Calculated properties

Q: What does Boltzmann equation in PET-MAD, on a structure that the potential relaxed and DFT didn't give for BeZnSe$_{2}$ (No. 115) (temperature: 300)?
A: The κ$_{C}$/(κ$_{P}$ + κ$_{C}$) at 300 K (phonon BTE, ML potential) is 0.17 %, the 4ph share of the total scattering rate of heat-carrying phonons at 300 K (phonon BTE with an ML potential) is 8.6 %, the κ-weighted median phonon MFP (MLIP, BTE, 300 K) is 127.8 nm, the κ$_{ph}$(300 K) along a from Boltzmann transport with a machine-learned force field is 28.33 W/(m·K), the lattice thermal conductivity along the b axis at 300 K from the Boltzmann transport equation with a machine-learning potential is 28.33 W/(m·K) and the phonon thermal conductivity along the c axis at 300 K from the BTE with an ML potential is 20.32 W/(m·K).